{"compound": "Ca4IrZn", "space_group": "C2/c, #15", "method": "DFT-LDA", "unit-cell volume [Å³]": 621.2, "number of formula units Z": 4}
{"compound": "PdNiSi2", "space_group": "Cm", "method": "r2SCAN meta-GGA", "volume of the unit cell [Å³]": 103.6, "number of atoms in the cell": 8}
{"compound": "Rb2CdO2", "space_group": "I4/mmm, #139", "method": "PBEsol+D3", "volume of the unit cell (10 atoms) [Å³]": 226.9, "volume per atom [Å³]": 22.69}
{"compound": "Na2SnS3", "space_group": "P2_1, #4", "method": "r2SCAN meta-GGA", "cell volume V [Å³]": 282.5, "number of formula units Z": 2}
{"compound": "Ta4MnP", "space_group": "P4/mcc, #124", "method": "DFT (PBE)", "volume of the conventional unit cell [Å³]": 192.1, "number of formula units Z": 2}
{"compound": "Fe6Co", "space_group": "C2/m", "method": "MEAM (force field)", "unit cell volume (Z = 2) [Å³]": 163.1, "volume per atom [Å³]": 11.65}
{"compound": "ZnCAs2", "space_group": "R-3m, #166", "method": "PBEsol+D3(BJ)", "cell volume (hexagonal axes, 12 atoms) [Å³]": 236.3, "volume per atom [Å³]": 19.69}
{"compound": "Na2GaH5", "space_group": "P4/mmm, #123", "method": "N12", "unit-cell volume [Å³]": 96.22, "number of formula units Z": 1}